Calculated properties

1. GeN6Ti2W in Pna21: r²SCAN density ρ 6.67 g/cm3, cohesive energy of the solid 5.88 eV/atom